compound; symmetry; system; method; remark; result
In6PSb5; C222, No. 21; at a pressure of 2 GPa; optPBE-vdW; -; lowest zone-centre optic mode frequency (negative when imaginary) 30.21 cm⁻¹
HfNi5; P6/mmm, No. 191; -; DFT-r2SCAN; -; net spin magnetic moment including spin–orbit interaction 1.66 μB per formula unit
GaKO2; Pbca, No. 61; -; DFT-r2SCAN; -; K0 67 GPa
Br2ClU; Cmcm, No. 63; -; r2SCAN+rVV10; -; "net magnetisation M of the isolated layer 3 μB per formula unit; out-of-plane distance between a layer's outermost nuclei 3.95 Å; stacking period per layer in the parent crystal 6.22 Å; shortest interlayer contact distance d_min 3.67 Å"
NiRuSn2Ta2; I-42d, No. 122; T = 600 K; DFT-r2SCAN; -; "lattice thermal conductivity 6.2 W/m·K; isotopically pure lattice thermal conductivity 6.3 W/m·K; lattice thermal conductivity κL for 100 nm grains 4.1 W/m·K; phonon thermal diffusivity Dph 2.8 mm²/s; CV 2.19 MJ/(m³ K); Cv-weighted anharmonic phonon linewidth as % of frequency 1.4"
B3HfV; Cmcm, No. 63; -; DFT-r2SCAN; -; "plasma frequency 3.34 eV; √⟨v_F²⟩ 4.64 ×10⁵ m/s; electrical resistivity times electron MFP 22.6 ×10⁻¹⁶ Ω m²; smallest intraband plasma frequency 3.15 eV; largest principal plasma frequency 3.61 eV; figure of merit ρλ along the optimal transport axis 18.4 ×10⁻¹⁶ Ω m²"
Cr3MgSe8V; R3m, No. 160; -; DFT-PBEsol; -; effective mass of electrons 1.31 m₀
UO2(C2O4)·3H2O; P21/c; -; r2SCAN+rVV10; -; "G 6.8 GPa; modulus of elasticity 17.6 GPa; Poisson ratio 0.30; mass density 3.27 g/cc; modulus of hydrostatic compression 11.0 GPa; universal anisotropy 5.3"
AsNiO3; P-31m, No. 162; -; DFT-r2SCAN; -; cell volume per atom 12 Å3/atom
Cs2Sc2Te6Zr; C2/m, No. 12; -; r2SCAN shifted to the HSE06 gap+SOC; -; "refractive index at 589 nm normal to the ab plane 2.96; refractive index na at 589 nm 3.40; index of refraction for b-polarized light (589 nm) 3.40"
ordered LaSe0.5S0.5; P4/mmm, No. 123; -; r2SCAN+rVV10; -; ρλ figure of merit along the worst transport axis 12.2 ×10⁻¹⁶ Ω m²
Br6CaKTb; P-31c, No. 163; -; DFT-HSE06; 4f levels left out; calculated band-gap energy 5.7 eV
Ca4O10Sn3; I4/mmm, No. 139; -; MACE-MPA-0 (machine-learned potential); -; cell volume per atom 14 Å3/atom
Se2W; P6_3/mmc, No. 194; temperature: 600, bands: hse06, carriers: holes, doping: 19; AMSET without the carriers' screening of phonons (r2SCAN's bands fitted to HSE06's, with spin-orbit coupling); -; "fraction of hole scattering due to polar phonons in the pure crystal at 600 K 35 %; intrinsic hole–polar-phonon scattering rate at 600 K 3.3 per ps; AMSET thermopower at 600 K for 10¹⁹ cm⁻³ hole doping 383 μV K⁻¹"
Ca2CdIrN; P4/mmm, No. 123; -; DFT-r2SCAN; -; "plasma frequency 4.11 eV; √⟨v_F²⟩ 7.35 ×10⁵ m/s; electrical resistivity times electron MFP 21.8 ×10⁻¹⁶ Ω m²; smallest intraband plasma frequency 3.94 eV; largest principal plasma frequency 4.19 eV; figure of merit ρλ along the optimal transport axis 21.3 ×10⁻¹⁶ Ω m²"
cubic GeMg2; -; valence-band holes; HSE06+SOC; -; "absolute Seebeck coefficient S(T = 300 K) at doping level N = 1e+18 cm⁻³ 492 μV K⁻¹; absolute Seebeck coefficient S(T = 300 K) at doping level N = 1e+19 cm⁻³ 301 μV K⁻¹; absolute Seebeck coefficient S(T = 300 K) at doping level N = 1e+20 cm⁻³ 143 μV K⁻¹; absolute Seebeck coefficient S(T = 300 K) at doping level N = 1e+21 cm⁻³ 44 μV K⁻¹"